Calculated properties

According to vdW-DF-C09, tetragonal SnTiSrPbO$_6$ (P4/mmm) has a unit cell volume (20 atoms) of 258.5 Å³ and a volume per atom of 12.92 Å³. According to DFT (PBE), TiTaW2 (P4mm) has a conventional cell volume of 66.87 Å³ and a number of formula units Z of 1.